Computed values

compound & symmetry & functional & result \\
\hline
TlFeCl6 & No. 148 & DFT-r2SCAN & conventional cell volume (hexagonal axes) 571.6 Å³; number of formula units Z 3 \\
MgZnSSe & No. 156 & DFT-PBEsol & conventional cell volume 179.9 Å³; number of formula units Z 2 \\
Ge2CSi7 & No. 8 & GFN1-xTB (tight binding) & conventional cell volume 395.6 Å³; number of formula units Z 2 \\
Si2GeC & No. 156 & r2SCAN+SOC & conventional cell volume (Z = 1) 60.83 Å³ \\
GaBN2 & No. 187 & r2SCAN+rVV10 & conventional cell volume (12 atoms) 146.6 Å³; volume per atom 12.22 Å³ \\
RuSi & No. 14 & MS1 & conventional cell volume 102.4 Å³; number of formula units Z 4 \\
Cs4Sb3P3 & Cm & PET-OMat-S (machine-learned potential) & conventional cell volume 906.9 Å³; number of atoms in the cell 20 \\
Sc4RhPd3 & No. 123 & MACE-MPA-0 (machine-learned potential) & conventional cell volume (Z = 1) 142.6 Å³; volume per atom 17.82 Å³ \\
antiperovskite Ca3PbO & No. 221 & DFT-r2SCAN & conventional cell volume (Z = 1) 114.3 Å³ \\
WMo2Se6 & No. 8 & PBE+D3(BJ) & conventional cell volume (18 atoms) 355.8 Å³ \\
Li7Sn & P-1 & DFT-PBEsol & conventional cell volume (8 atoms) 147.1 Å³; volume per atom 18.39 Å³ \\
Ag2Al & C2/c & PET-OMat-S (machine-learned potential) & conventional cell volume 202.5 Å³; number of formula units Z 4; volume per atom 16.87 Å³ \\
Sc3GaN & No. 221 & rev-vdW-DF2 & conventional cell volume (5 atoms) 82.89 Å³ \\
Rb3FeH6 & No. 225 & N12 & conventional cell volume (Z = 4) 629.7 Å³ \\
In3Ga2Bi2 & No. 12 & DFT (LDA) & conventional cell volume 362.9 Å³; number of atoms in the cell 14 \\
wurtzite GeC & No. 186 & DFT-PBEsol & conventional cell volume (4 atoms) 47.47 Å³ \\